{"formula": "K2CuTaSe4", "sg": "Fddd, No. 70", "xc": "r2SCAN with spin–orbit coupling", "SOC-induced valence-band spin splitting [meV]": 0.00, "valence-band spin-splitting coefficient α [eV Å]": 0.00, "spin splitting of the conduction band [meV]": 0.00, "CB spin-splitting coefficient α [eV Å]": 0.00}
{"formula": "YOF", "sg": "Pnma, No. 62", "xc": "r2SCAN with spin–orbit coupling", "SOC-induced valence-band spin splitting [meV]": 0.00, "valence-band spin-splitting coefficient α [eV Å]": 0.00, "spin splitting of the conduction band [meV]": 0.00, "CB spin-splitting coefficient α [eV Å]": 0.00}